Computed values

La2Pd3As (space group Fmmm); r2SCAN; mean Bader basin volume (La): 21.6 Å³; mean Bader basin volume (Pd): 23.0 Å³; mean Bader basin volume (As): 23.4 Å³
BaIrAsF (space group P4/nmm); r2SCAN; states at the Fermi level: 0.33 per eV per atom
Mn₄GeSiC₂ (space group P6̄m2); r2SCAN with spin–orbit coupling; magnetic anisotropy constant: -0.67 MJ/m³; magnetic anisotropy energy: -0.091 meV per magnetic atom
LaTaSi₃ (space group P6₃/mmc), (112̄0)-oriented surface, film thickness 9.3 Å; optB88-vdW; density of states within about 0.2 eV of the Fermi level: 0.719 states/eV per atom
RuCu2O5 (space group I4mm); LDA (remark: doubtful: it includes the strain energy of another functional's geometry); energy of formation: -0.8 eV/atom
Mg₃PN (space group P4/mbm), holes in the valence band; HSE06 with spin–orbit coupling; highest power factor over relaxation time (300 K): 6.7 ×10¹⁰ W/(m K² s); highest power factor over relaxation time (600 K): 19 ×10¹⁰ W/(m K² s); highest power factor over relaxation time (900 K): 46 ×10¹⁰ W/(m K² s)
C13H13N3OS (space group P21); r2SCAN+rVV10; energy above hull: 211 meV/atom; cohesive energy: 4.94 eV/atom; density: 1.48 g/cm³
TiCrRuGa (space group F4̄3m); r2SCAN; states at the Fermi level: 0.040 per eV per atom
1T-titanium diselenide, holes in the valence band; HSE06 with spin–orbit coupling; Seebeck coefficient at 300 K (doping 1e+18 per cm³): -15 μV/K; Seebeck coefficient at 300 K (doping 1e+19 per cm³): -14 μV/K; Seebeck coefficient at 300 K (doping 1e+20 per cm³): 4 μV/K; Seebeck coefficient at 300 K (doping 1e+21 per cm³): 18 μV/K
Rb₂Pb₂Se₂S (space group C2/m); r2SCAN+rVV10; energy above hull: 73 meV/atom; cohesive energy: 3.22 eV/atom; density: 5.16 g/cm³; formation energy with spin-orbit coupling: -0.835 eV/atom
Hf₂PN (space group P6₃/mmc); r2SCAN; interband ε2 (0.5 eV): 58; interband ε2 (0.75 eV): 46; interband ε2 (1 eV): 42; interband ε2 (1.25 eV): 33; interband ε2 (1.5 eV): 26; interband ε2 (2 eV): 20
Sr₃Mn₂RhO₉ (space group P3̄m1); r2SCAN+U; volume: 11 Å³/atom
LaSb₃O₉ (space group Cmcm), native O interstitial (Oᵢ); r2SCAN with HSE06 band edges; transition level above valence band (+2/+1): 0.71 eV; transition level below conduction band (+2/+1): 2.80 eV; transition level above valence band (+1/0): 1.74 eV; transition level below conduction band (+1/0): 1.77 eV; transition level above valence band (0/-2): 2.48 eV; transition level below conduction band (0/-2): 1.03 eV
V₂Mo₂Cr (space group Cmcm); r2SCAN; site moments (Cr): 1.59 μB
glassy Si₇₆H₂₄ (2.129 g/cc); r2SCAN (remark: a learned potential made the glass); static dielectric constant: 13.012
SnMo₅O₈ (space group P2₁/c); HSE06; calculated band gap: 0.5 eV
Y5Nb2O12 (space group C2/m); r2SCAN; percent change of axes for 1 percent of volume (a): 0.30; percent change of axes for 1 percent of volume (b): 0.34; percent change of axes for 1 percent of volume (c): 0.36
RuTa₂O₇F (space group Cmmm); r2SCAN; energy above hull: 15 meV/atom; cohesive energy: 6.40 eV/atom; density: 7.66 g/cm³; formation energy with spin-orbit coupling: -2.487 eV/atom
TaMo (space group Cmmm); r2SCAN; absorption of a small sphere in water (400 to 700 nm): 11 μm²/μm³; absorption of a small sphere in water (700 to 1350 nm): 4.2 μm²/μm³
MnPdAuZn (space group I4̄m2); r2SCAN; magnetisation: 0.84 T; spin polarisation at Fermi level: -24 %
Ga₅H₉ (space group I4mm); evGW0@r2SCAN; calculated band gap: 4.9 eV
Fr₂NbSeCl₅ (space group I4mm), -3% uniaxial strain parallel to [001]; PBEsol (remark: without LO-TO splitting); top optical phonon: 337 cm-1
Ag₂Al₂Te₃S (space group C2); r2SCAN with spin–orbit coupling; undoped conductivity over relaxation time (900 K): 0.00017 ×10¹⁸ per Ω m s
scheelite-type yttrium tantalate, native Y interstitial (Yᵢ); HSE06; transition level above valence band (+3/+2): 4.17 eV; transition level below conduction band (+3/+2): 1.89 eV; transition level above valence band (+2/+1): 4.34 eV; transition level below conduction band (+2/+1): 1.71 eV
Pd2MnGa (space group I4/mmm); r2SCAN with spin–orbit coupling; magnetic anisotropy constant: 0.50 MJ/m³; magnetic anisotropy energy: 0.18 meV per magnetic atom
NiCuZn₆ (space group I4/mmm); r2SCAN; states at the Fermi level: 0.22 per eV per atom
glassy (SnO₂)₀.₇₈₄(MgO)₀.₁₈₆(Ga₂O₃)₀.₀₃₁; r2SCAN+rVV10 (remark: a learned potential made the glass); density: 6.069 g/cm³; Young's modulus: 133.528 GPa; mean coordination of the cations: 5.657; mean bond length: 2.058 Å; formation energy: -1.922 eV/atom
Co₃Ga (space group Pmmn); r2SCAN; colour CIELAB (L*): 85; colour CIELAB (a*): 0.00; colour CIELAB (b*): 8; colour CIELAB (C*): 8
amorphous Sb18Ge17Te65; r2SCAN+rVV10 (remark: a learned potential made the glass; its conductivities tend to be high); Cahill-Pohl minimum thermal conductivity at 300 K: 0.25 W/(m K); Cahill-Pohl minimum thermal conductivity at high temperature: 0.25 W/(m K); longitudinal speed of sound: 2.30 km/s; transverse speed of sound: 1.22 km/s
Sc₃Co₂Ru (space group P4/mmm); r2SCAN; mean interband ε2 from 800 to 2500 nm: 31
platinum(II) sulfide (space group P4₂/mmc), -0.75% (001) biaxial strain; GFN1-xTB (tight binding) (remark: doubtful: it relaxed to a cell whose proportions differ from the given one's by over 8%); lowest optical phonon at the zone centre (negative if imaginary): 75.46 cm⁻¹
ferric oxide (space group R3̄c); BLYP; density of states within about 0.2 eV of the Fermi level: 0.823 states/eV per atom; spin polarisation near the Fermi level: -99.92 %; largest spin moment on one atom: 0.865 μB; vs observed: ordered moment = 5 μB (α, corundum, for Fe)